[r²SCAN] Cr2GeS4 (Fd-3m, #227): total spin moment = 6.00 μB per formula unit
[RPBE] holmium orthoferrite perovskite (remark: in its own antiferromagnetic order; 4f moments left out): total spin moment = 0.00 μB per formula unit
[r²SCAN] NaZr8TaC8Bi2 (P3m1): total spin moment = 0.00 μB per formula unit
[r²SCAN] Li2LaAg (Cmcm): total spin moment = 0.00 μB per formula unit
[r²SCAN] SrCu2O3 (I41/amd): total spin moment = 0.00 μB per formula unit
[r²SCAN] CaLaCrTiO6 (Pc): total spin moment = 0.00 μB per formula unit
[HSE] Br4FeTl (Pnna, #52) (remark: not the ground state): total spin moment = 5.00 μB per formula unit
[HSE06+D3] GaSeBr (Pnma): total spin moment = 0.00 μB per formula unit
[r²SCAN+rVV10] Mg2O6TeTi (P-3, #147): total spin moment = 0.00 μB per formula unit
[r²SCAN] Pt2SnY (P63/mmc, #194): total spin moment = 0.00 μB per formula unit
[r²SCAN+rVV10] Rb2S5Tl8 (I422, #97): total spin moment = 0.00 μB per formula unit
[r²SCAN] NaCrSiO4 (P213) (remark: another spin order may be lower): total spin moment = 3.00 μB per formula unit
[r²SCAN] VCoOsZn (P4/nmm): total spin moment = 0.00 μB per formula unit
[r²SCAN] ScMnCo4 (P-6m2): total spin moment = 9.46 μB per formula unit
[r²SCAN] Cl9Cu2Mo2Na (P-6, #174): total spin moment = 0.00 μB per formula unit
[r²SCAN] Hf2Pt3Cu (P4mm): total spin moment = 0.00 μB per formula unit
[B3LYP] KYbSiS4 (P21) (remark: in its own antiferromagnetic order): total spin moment = 0.00 μB per formula unit
[r²SCAN] Cl6Na2Ru (P21/c, #14): total spin moment = 0.00 μB per formula unit
[r²SCAN] BMnNb (Fmmm, #69) (remark: another spin order may be lower): total spin moment = 2.20 μB per formula unit
[LDA] NaS2Yb (R-3m, #166) (remark: in its own antiferromagnetic order): total spin moment = 0.00 μB per formula unit
[optB88-vdW] MnNiRhTa (I-4m2, #119): total spin moment = 0.00 μB per formula unit
[HSE] CsCu2I3 (Cmcm, #63): total spin moment = 0.00 μB per formula unit
[AK13] H6MnNa3 (R-3, #148) (remark: another spin order may be lower): total spin moment = 2.0 μB per formula unit
[GGA-PBEsol] BaF6LaTl (I4mm, #107): total spin moment = 0.00 μB per formula unit
[GGA-PBEsol] Cu2LaTe4Y (C2/m, #12): total spin moment = 0.00 μB per formula unit
[r²SCAN] MnPtTiZn (I-4m2, #119): total spin moment = 0.00 μB per formula unit
[r²SCAN+U+rVV10] BiCuNi2O6 (R-3, #148): total spin moment = 0.00 μB per formula unit
[r²SCAN] Al3Ge2Os3 (P4/mmm, #123) (remark: the magnetic order is undecided): total spin moment = 0.00 μB per formula unit
[r²SCAN+rVV10] H4KPd2 (I4/mmm, #139): total spin moment = 0.00 μB per formula unit
[r²SCAN+D4] SbTa2 (P4/nmm, #129): total spin moment = 0.00 μB per formula unit
[PW91] CoNi2Pd (P4/mmm, #123) (remark: doubtful): total spin moment = 3.43 μB per formula unit
[r²SCAN] Al7Ta (Fm-3m, #225): total spin moment = 0.00 μB per formula unit